Computed values

Crystal  Space group  Functional  Absorption of a small sphere in water (400 to 700 nm) [μm²/μm³]  Absorption of a small sphere in water (700 to 1350 nm) [μm²/μm³]
Al3GaZn3  P6_3/m, hexagonal  r2SCAN  1.7  0.45
PrCu2Si2  I4/mmm  r2SCAN  15  6.7
NbFe4Ga  F-43m  r2SCAN  12  3.8
BaRh5P2  Immm  r2SCAN  15  4.2
Zr6C2O3N  C2/m, monoclinic  r2SCAN  38  2.7
In3ZnSc4  P4/mmm, tetragonal  r2SCAN  15  5.0
SrKB12  Fm-3m, cubic  r2SCAN  4.3  27
Y4C2BiSb  P-6m2, hexagonal  r2SCAN  24  6.0
La2Ir4GaGe3  P-4m2  r2SCAN  16  5.5
AuRb3Po  P6_3/m, hexagonal  r2SCAN+rVV10  6.9  17
NbPt8Al2  C2/m  r2SCAN  9.7  4.0
Sn3Y  I4/mmm, tetragonal  r2SCAN  11  2.4
CrAlO4  Cmmm, orthorhombic  r2SCAN+U  14  8.9
YRh2Zn  P4/mmm  r2SCAN  13  5.2
PdRuHf2  Fm-3m, cubic  r2SCAN  19  5.3
ZnSrGe2  Cmcm, orthorhombic  r2SCAN  19  5.0
IrRuNiTi  Pmmm, orthorhombic  r2SCAN  6.9  3.3
NiV2Si  P4/mmm, tetragonal  r2SCAN  14  4.2
CuMg3Ca2  P6_3/mmc, hexagonal  r2SCAN  33  3.1
RhWNb6  Pm-3, cubic  r2SCAN  10  3.0
Al4CoY2Si2  I4/mmm, tetragonal  r2SCAN  11  5.5
CuNiSb4  P2_1/c, monoclinic  r2SCAN  9.3  2.8
ErSi  Pnma  r2SCAN  12  6.9
SnCoZr  P-62m, hexagonal  r2SCAN  10  2.8
C40 NbSi2  P6_222, hexagonal  r2SCAN  7.0  3.1
Ir5Ru2Ni2  P-1, triclinic  r2SCAN  7.1  1.6
NbS2  R-3m  r2SCAN+rVV10  23  7.7
ZnAuIrNb  P4mm, tetragonal  r2SCAN  13  4.7
Cu2RuMgY4  R-3m, rhombohedral  r2SCAN  20  8.3
RuMnTa6  I4/mmm, tetragonal  r2SCAN  11  4.4
TiS  Pnma, orthorhombic  r2SCAN  21  6.2
Nb3ZnBa4O12  Im-3m, cubic  r2SCAN  0.41  2.5